DFT results

molybdenum mononitride in P63/mmc, +1% strain applied along the [0001] axis; HSE06; electronic density of states near the Fermi level (within about 0.2 eV): 0.277 states/eV per atom; energy relative to the unstrained structure: 2.083 meV/atom; uniaxial stress σ (positive in tension): 7.138 GPa